First-principles data

Ni8SnGeSi6 in No. 38 by MACE-MPA-0 (machine-learned potential) (remark: doubtful: it relaxed to a cell whose proportions differ from the given one's by over 8%) → volume of the conventional unit cell 396.5 Å³, number of formula units Z 2
SrNiSnGe2 in I4mm by r2SCAN → volume of the conventional unit cell 209.0 Å³, number of formula units Z 2, volume per atom 20.90 Å³
BeTe in F-43m by r2SCAN+rVV10 → volume of the conventional unit cell 180.5 Å³, number of atoms in the cell 8
Na2Mn2Cl3F3 in No. 155 by r2SCAN+U → volume of the conventional unit cell (hexagonal axes) 542.7 Å³, number of atoms in the cell 30
AgRhSe2 in R-3m by PBEsol → volume of the conventional unit cell (hexagonal axes) 224.4 Å³, number of formula units Z 3
Ca2Sc2CAs2 in No. 187 by r2SCAN → volume of the conventional unit cell 163.4 Å³, number of atoms in the cell 7
α-Sn in Fd-3m by PBEsol → volume of the conventional unit cell 283.8 Å³, number of atoms in the cell 8
GaZn2 in No. 139 by PBE+D3 → volume of the conventional unit cell (Z = 2) 92.96 Å³
Zr2Co3Ga5 in No. 72 by r2SCAN → volume of the conventional unit cell (40 atoms) 598.8 Å³, volume per atom 14.97 Å³
Hf3ZrO8 in No. 115 by CHGNet 0.3.0 (machine-learned potential) → volume of the conventional unit cell 137.1 Å³, number of atoms in the cell 12
SrTeF6 in No. 12 by PBEsol → volume of the conventional unit cell (Z = 2) 357.9 Å³, volume per atom 22.37 Å³
GdGaGe in I41md by r2SCAN → volume of the conventional unit cell 252.1 Å³, number of formula units Z 4